At the r2SCAN level, Zn8Pt2Mn (space group Immm) shows a maximum ρλ over the transport axes of 29.4 ×10⁻¹⁶ Ω m².

At the r2SCAN level, Al3Ta2Zr4C3 (space group C2/c) shows a maximum ρλ over the transport axes of 28.5 ×10⁻¹⁶ Ω m².

According to r2SCAN, ordered In1.5Ga0.5Sn (space group Cmmm) has a maximum ρλ over the transport axes of 21.7 ×10⁻¹⁶ Ω m².

According to r2SCAN, Hf6FeCo5 (space group Immm) has a maximum ρλ over the transport axes of 19.4 ×10⁻¹⁶ Ω m² and a spin polarization of the current of 55 %.

At the r2SCAN level, La2RuRh3 (space group P63/mmc) shows a maximum ρλ over the transport axes of 40.2 ×10⁻¹⁶ Ω m².

At the r2SCAN level, Fe2ZnC (space group R3m) shows a maximum ρλ over the transport axes of 17.1 ×10⁻¹⁶ Ω m² and a spin polarization of the current of 49 %.

At the r2SCAN level, ordered Hf0.5Ti0.5Rh (space group P4/mmm) shows a maximum ρλ over the transport axes of 8.35 ×10⁻¹⁶ Ω m² and a spin polarization of the current of 1 %.

At the r2SCAN level, IrNiSrGe2 (space group I-4m2) shows a maximum ρλ over the transport axes of 17.9 ×10⁻¹⁶ Ω m².

At the r2SCAN level, GaAlBi (space group P21/m) shows a maximum ρλ over the transport axes of 18.2 ×10⁻¹⁶ Ω m².

At the r2SCAN level, Y6AgIn3 (space group P21/m) shows a maximum ρλ over the transport axes of 54.1 ×10⁻¹⁶ Ω m² and a spin polarization of the current of -2 %.

According to r2SCAN, Al2Pt2Sc (space group P2_1/m) has a maximum ρλ over the transport axes of 55.3 ×10⁻¹⁶ Ω m².

According to r2SCAN, Ag4Y3La (space group P4/mmm) has a maximum ρλ over the transport axes of 15.2 ×10⁻¹⁶ Ω m².

At the r2SCAN level, Co3Ru (space group P-6m2) shows a maximum ρλ over the transport axes of 35.3 ×10⁻¹⁶ Ω m².

According to r2SCAN, RuCr4 (space group I4/m) has a maximum ρλ over the transport axes of 46.0 ×10⁻¹⁶ Ω m².

At the r2SCAN level, LaCu4Si2 (space group Cmmm) shows a maximum ρλ over the transport axes of 14.2 ×10⁻¹⁶ Ω m².

According to r2SCAN+U+rVV10, K4Cu3Br10 (space group I4/mmm) has a maximum ρλ over the transport axes of 771 ×10⁻¹⁶ Ω m² and a spin polarization of the current of -3 %.

At the r2SCAN level, Pd3Si (space group I-4) shows a maximum ρλ over the transport axes of 17.8 ×10⁻¹⁶ Ω m².

At the r2SCAN level, Zn2Ir3 (space group R-3m) shows a maximum ρλ over the transport axes of 40.9 ×10⁻¹⁶ Ω m².

At the r2SCAN level, Sn4PtCa (space group P2_1/m) shows a maximum ρλ over the transport axes of 27.1 ×10⁻¹⁶ Ω m².

At the r2SCAN level, Rh4CrTi5 (space group P4/mmm) shows a maximum ρλ over the transport axes of 47.0 ×10⁻¹⁶ Ω m².

At the r2SCAN level, Pt4Ni7Ge (space group Cm) shows a maximum ρλ over the transport axes of 19.3 ×10⁻¹⁶ Ω m² and a spin polarization of the current of 37 %.

At the r2SCAN level, Y2SiSe (space group I4_1/amd) shows a maximum ρλ over the transport axes of 78.9 ×10⁻¹⁶ Ω m².

According to r2SCAN, Zr4Co3 (space group C2/m) has a maximum ρλ over the transport axes of 32.1 ×10⁻¹⁶ Ω m².

According to r2SCAN, Ga13Mg3 (space group Amm2) has a maximum ρλ over the transport axes of 11.0 ×10⁻¹⁶ Ω m².

At the r2SCAN level, Co9MgLa2 (space group R3m) shows a maximum ρλ over the transport axes of 25.5 ×10⁻¹⁶ Ω m² and a spin polarization of the current of 44 %.

At the r2SCAN level, NbFeB (space group Pnma) shows a maximum ρλ over the transport axes of 34.5 ×10⁻¹⁶ Ω m² and a spin polarization of the current of -27 %.

At the r2SCAN level, Ga5Co6Sc (space group Cmmm) shows a maximum ρλ over the transport axes of 36.4 ×10⁻¹⁶ Ω m².

According to r2SCAN, Co2Fe (space group Cmcm) has a maximum ρλ over the transport axes of 8.42 ×10⁻¹⁶ Ω m² and a spin polarization of the current of 61 %.

At the r2SCAN level, IrNi4Ca2Sb3 (space group P-4m2) shows a maximum ρλ over the transport axes of 43.9 ×10⁻¹⁶ Ω m² and a spin polarization of the current of 27 %.

According to r2SCAN, PtRhMn2 (space group I4/mmm) has a maximum ρλ over the transport axes of 14.3 ×10⁻¹⁶ Ω m².

At the r2SCAN level, PtPd4Fe2 (space group Immm) shows a maximum ρλ over the transport axes of 48.9 ×10⁻¹⁶ Ω m².

According to r2SCAN, ZnZr4P (space group P4/mcc) has a maximum ρλ over the transport axes of 18.0 ×10⁻¹⁶ Ω m².